First-principles data

r2SCAN+rVV10 with HSE06 band edges run on C4H4BrN2NaO3 [C2/c], Cl_O defect, 8f site at (0.15, 0.36, 0.86), in equilibrium with the host's decomposition products finished: formation energy with Fermi level at valence band top (charge +1) = 0.81 eV, formation energy with Fermi level at valence band top (charge 0) = 2.58 eV, formation energy with Fermi level at valence band top (charge -1) = 6.51 eV
N12-SX run on Al2Cu [I4/mmm] finished: computed band gap = 0.00 eV; vs measured: Al2Cu (Al2Cu type, I4/mcm): band gap = 0 eV (a metal, no gap)
r2SCAN run on ordered In0.5Al0.5O [R-3m] (remark: metallic, and in good metals electrons carry most of the heat) finished: bulk over shear modulus = 1.66, longitudinal sound speed = 7.02 km/s, transverse sound speed = 4.05 km/s, mean sound speed = 4.50 km/s, Debye temperature = 590 K, minimum lattice thermal conductivity = 1.6 W/(m K)
HSE06 run on RbCuMn2Cl7 [I-4m2] finished: computed band gap = 0.00 eV
r2SCAN+rVV10 run on tetragonal BaSrTi2O6 (110) [perovskite (100)] deposited on tetragonal BaTe3 (001) finished: work of separation = 0.373 J/m², shortest distance across = 2.72 Å, interface dipole = -1.55 eV
r2SCAN run on TiSnF6 [C2/c] finished: elastic constant (C44) = 20.9 GPa, elastic constant (C55) = 31.6 GPa, elastic constant (C66) = 16.1 GPa, elastic constant (C15) = -5.3 GPa, elastic constant (C25) = 14.7 GPa, elastic constant (C35) = 10.7 GPa
r2SCAN run on SrCaBiF2 [I4mm] finished: interband ε2 (3 eV) = 0.23, interband ε2 (5 eV) = 6.9
r2SCAN run on CoInSb [F-43m] finished: band centre from the Fermi level (filled shells, Sb 5s) = -9.78 eV, electrons per atom (filled shells, Sb 5p) = 3.3, band centre from the Fermi level (filled shells, Sb 5p) = -3.86 eV
r2SCAN run on YBiO4 [P2/c] finished: mean phonon frequency (Y) = 184 cm-1, mean phonon frequency (Bi) = 143 cm-1, mean phonon frequency (O) = 407 cm-1
r2SCAN run on CaCu3Zn2 [Cmcm] finished: interband ε2 (3 eV) = 5.7, interband ε2 (5 eV) = 4.4
PET-OMAD-S (machine-learned potential) run on VGa [Cmmm] finished: lowest optical phonon at the zone centre (negative if imaginary) = 187.6 cm⁻¹
PBEsol run on (100)-oriented Zr5TiC6 surface [C2/m], t_film = 6.9 Å finished: surface energy = 1.76 J/m2